Calculated properties

According to LDA, Ca2ZnCd3Ga2Al2 (C2) (remark: doubtful: it includes the strain energy of another functional's geometry) has an alloy formation enthalpy from the Imm2 parent compounds CaZn₂GaAl and CaCd₂GaAl of 6.956 meV per atom.